Calculated properties

LiNiCr(PO4)2 (space group Cm) (temperature: 300) was studied in Boltzmann equation in r2SCAN+U, where its mean width of the phonons, as a share of their frequency, at 300 K by the Boltzmann equation in r2SCAN+U equals 1.74 % and its share of the lattice thermal conductivity that is tunnelling between modes at 300 K by the Boltzmann equation in r2SCAN+U equals 3.60 %.